Computed values

formula & space group & theory & remark & result \\
\hline
glaserite-type K₁.₅Na₀.₅SeO₄ & - & DFT (r2SCAN) & - & unit cell volume 220.9 Å³; number of atoms in the cell 14 \\
Ir2 Mn1 Ta1 & No. 119 & DFT (r2SCAN) & not the ground state & unit cell volume (Z = 2) 118.9 Å³ \\
Sr2ZrTiO6 & I4/m & DFT (r2SCAN) & - & unit cell volume (20 atoms) 258.0 Å³; volume per atom 12.90 Å³ \\
calcite-type TiBO₃ & No. 167 & DFT (PBE) & - & unit cell volume (hexagonal axes) 286.5 Å³; number of atoms in the cell 30 \\
ordered In₀.₅Ga₀.₅P₀.₅Sb₀.₂₅As₀.₂₅ & No. 8 & DFT (PBEsol) & - & unit cell volume 407.4 Å³; number of atoms in the cell 16; volume per atom 25.46 Å³ \\
Hf2 Sb1 W1 & No. 123 & TPSS & - & unit cell volume (Z = 1) 78.61 Å³ \\
Pd1 Si2 Zr1 & No. 31 & DFT (PBEsol) & - & unit cell volume (Z = 2) 123.2 Å³ \\
Ca3HgCu2O6 & P2/m & DFT (r2SCAN) & - & unit cell volume (Z = 1) 152.2 Å³; volume per atom 12.68 Å³ \\
rutile GeO₂ & No. 136 & r2SCAN+rVV10 & - & unit cell volume 55.50 Å³; number of atoms in the cell 6 \\
perovskite MgGeO3 & Pnma & SG4 & - & unit cell volume 184.5 Å³; number of atoms in the cell 20 \\
Cs1 F4 K1 Sn1 & No. 107 & r2SCAN+rVV10 & - & unit cell volume 307.0 Å³; number of formula units Z 2 \\
Au1 Co1 Ir7 & No. 164 & DFT (r2SCAN) & - & unit cell volume 257.0 Å³; number of atoms in the cell 18; volume per atom 14.28 Å³ \\
Fe5 Mn2 O12 & No. 1 & r2SCAN+U & - & unit cell volume (19 atoms) 188.1 Å³; volume per atom 9.900 Å³ \\
Hf1 O6 Sr2 Ti1 & No. 87 & SevenNet-0+D3(BJ) (machine-learned potential) & - & unit cell volume 256.6 Å³; number of formula units Z 2 \\
C2 Cd2 Co3 Ni3 & No. 47 & DFT (LDA) & - & unit cell volume (10 atoms) 106.3 Å³ \\
TiNbMoRh & F-43m & DFT (PBEsol) & - & unit cell volume 245.1 Å³; number of formula units Z 4 \\